Y₅SiS₅ in C2/m | r2SCAN meta-GGA | field gradient Vzz (Si) 0.60 ×10²¹ V/m² | field gradient's asymmetry (Si) 0.83
GaCuBaF₆ in C2 | r2SCAN meta-GGA | distance to the next valence band 0.39 eV